Al-Ti-Zn-Ga compound AlTiZnGa in Pmmm, No. 47
functional: PBEsol+DMFT
electronic heat capacity coefficient γ: 3.168 mJ/(mol K²)

Hf-Mn-Fe compound Hf₅MnFe₄ in P4/mmm, No. 123
functional: PBEsol+DMFT
electronic heat capacity coefficient γ: 22.10 mJ/(mol K²)

RuPtPdNi5 in P4/mmm
functional: PBEsol+DMFT
electronic heat capacity coefficient γ: 39.560 mJ/(mol K²)

Ru6CoCu in Pm-3
functional: PBEsol+DMFT
electronic heat capacity coefficient γ: 50.944 mJ/(mol K²)

TiTe₂ (titanium ditelluride) in P6₃mc, No. 186, ultrathin sheet, layer number N = 1
functional: PBEsol+DMFT
electronic heat capacity coefficient γ: 4.545 mJ/(mol K²)

Fe3N in P6322
functional: PBEsol+DMFT
electronic heat capacity coefficient γ: 69.80 mJ/(mol K²)

NbO (niobium monoxide) in R3̄m, No. 166
functional: PBEsol+DMFT
electronic heat capacity coefficient γ: 2.518 mJ/(mol K²)
measured: NbO (ordered defect NaCl, Pm-3m): Sommerfeld coefficient = 2.48 mJ/(mol K²)

Hf-Mn-Ir compound Hf₂MnIr in P4/mmm, No. 123
functional: PBEsol+DMFT
electronic heat capacity coefficient γ: 2.960 mJ/(mol K²)